| Formula | Space group | Theory | Result |
|---|---|---|---|
| Pd13In9 | C2/m | DFT-r2SCAN | Pd 4d electron count per atom (filled states) 9.4; centre of gravity of the occupied Pd 4d states with respect to the Fermi energy -3.00 eV; In 5s electron count per atom (filled states) 1.1; centre of gravity of the occupied In 5s states with respect to the Fermi energy -5.99 eV; In 5p electron count per atom (filled states) 1.9; centre of gravity of the occupied In 5p states with respect to the Fermi energy -3.49 eV |
| YCa3As3 | P213 | DFT-r2SCAN | per-axis rms displacement of Ca atoms from equilibrium at 0 K 0.052 Å; per-axis rms displacement of Y atoms from equilibrium at 0 K 0.042 Å; per-axis rms displacement of As atoms from equilibrium at 0 K 0.043 Å |